Compound	Space group	Method	Vzz at the Sr nucleus [×10²¹ V/m²]	Electric field gradient asymmetry η at the strontium nucleus	Magnitude of e²qQ/h at the Sr site [MHz]	Highest Sr NQR frequency [MHz]
orthorhombic SrRh2O4	Pnma	r2SCAN	5.31	0.96	39.2	6.01